Computed values

MACE-MPA-0 (machine-learned potential) gives HfZrO4 (Pc) a cell volume of 138.5 Å³ and a number of atoms in the cell of 12.
MACE-MPA-0 (machine-learned potential) predicts that TaNb7N4 (P3m1) has a cell volume of 162.3 Å³, a number of formula units Z of 1 and a volume per atom of 13.53 Å³.
r²SCAN gives Mg4Ag11Be (I4/mmm) a cell volume (32 atoms) of 543.0 Å³ and a volume per atom of 16.97 Å³.
r2SCAN+rVV10 predicts that Ca7Cd4Sb4Te5 (R-3m) has a cell volume (hexagonal axes) of 1821 Å³ and a number of formula units Z of 3.
r²SCAN gives LiMg6Zn2ScO10 (C2/m) a cell volume of 758.4 Å³, a number of formula units Z of 4 and a volume per atom of 9.480 Å³.
PET-OMAD-S+D3(BJ) (machine-learned potential) gives rhombohedral KNbO3 (R3m) a cell volume (hexagonal axes, Z = 3) of 188.6 Å³.
GGA-PBEsol gives SnHfGe2 (Pmc21) a cell volume of 186.6 Å³ and a number of atoms in the cell of 8.
r²SCAN predicts that CsSbBr6 (C2/c) has a cell volume (Z = 4) of 1148 Å³.
GGA-PBEsol predicts that FeB2 (Pnma) has a cell volume of 84.36 Å³ and a number of atoms in the cell of 12.
OFR2 predicts that VRuIr6 (P4/mmm) has a cell volume (Z = 1) of 110.9 Å³.
SevenNet-l3i5 (machine-learned potential) gives TaCo5 (P-62m) a cell volume (Z = 1) of 70.56 Å³.
rev-vdW-DF2 gives Au3VTe4 (P-43m) a cell volume of 245.3 Å³ and a number of atoms in the cell of 8.
r²SCAN gives Ca4Al2Si2O11 (C2) a cell volume of 409.6 Å³ and a number of atoms in the cell of 38.
SevenNet-l3i5 (machine-learned potential) predicts that VCrIr6 (P4/mmm) has a cell volume (8 atoms) of 112.4 Å³.
r²SCAN gives InMnVF6 (P312) a cell volume (9 atoms) of 149.8 Å³.
r2SCAN+rVV10 predicts that claudetite (As2O3) (P21/c) has a cell volume of 306.4 Å³ and a number of formula units Z of 4.
r2SCAN+D4 gives Au(AsF6)F2 (P-1) a cell volume (Z = 2) of 280.2 Å³ and a volume per atom of 14.01 Å³.
MS0 predicts that Sb2TaVO8 (Cm) has a cell volume of 316.6 Å³, a number of formula units Z of 2 and a volume per atom of 13.19 Å³.
PBEsol+D3(BJ) predicts that CsPbGaCl6 (P312) has a cell volume (Z = 1) of 291.3 Å³ and a volume per atom of 32.37 Å³.
GGA-PBEsol predicts that Sr3Al3SiGeNbO14 (P3) has a cell volume (23 atoms) of 297.0 Å³.
r2SCAN+U predicts that ZnNi4O5 (C2/m) has a cell volume (Z = 2) of 185.2 Å³.
GGA-PBEsol gives Sn5Se5S (Cm) a cell volume of 580.0 Å³, a number of atoms in the cell of 22 and a volume per atom of 26.36 Å³.
GGA-PBEsol gives Sn4GeSiC2 (Pm) a cell volume of 176.9 Å³, a number of formula units Z of 1 and a volume per atom of 22.11 Å³.
GGA-PBEsol gives Nb2WVO8 (Cmmm) (remark: not the ground state; doubtful) a cell volume of 266.0 Å³, a number of formula units Z of 2 and a volume per atom of 11.08 Å³.